DFT results

Calculations on CmHBr2 [#194] (temperature: 300 K) with r2SCAN+rVV10 yield a κ_lat (a axis) of 12 W/mK, a κL,b of 12 W/mK and a lattice thermal conductivity along [001] of 1.1 W/mK.